Simulation summary

NiB3 in P-1
functional: DFT-r2SCAN
unit cell volume (80 atoms): 618.4 Å³

rock-salt LaSe
functional: revPBE+D3
unit cell volume: 216.7 Å³
number of formula units Z: 4

titanium technetium nitride TiTcN in P4/mmm, no. 123
functional: DFT-r2SCAN
unit cell volume (Z = 3): 100.5 Å³

black P in Cmce
functional: r2SCAN+rVV10
unit cell volume: 157.2 Å³
number of atoms in the cell: 8